Simulation summary

r2SCAN run on Mn2NiRh5 (space group Pbam) finished: energy above the convex hull = 23 meV atom⁻¹, cohesive energy (E_coh) = 4.99 eV per atom, electronic density of states at the Fermi level N(EF) = 0.93 per eV per atom, bare Sommerfeld coefficient = 17.60 mJ/(mol K²), ρ_calc = 10.65 g/cm³
r2SCAN run on Y5TiAs6 (space group #12) finished: energy above the convex hull = 65 meV atom⁻¹, cohesive energy (E_coh) = 5.17 eV per atom, electronic density of states at the Fermi level N(EF) = 0.25 per eV per atom, bare Sommerfeld coefficient = 7.1 mJ/(mol K²), ρ_calc = 5.60 g/cm³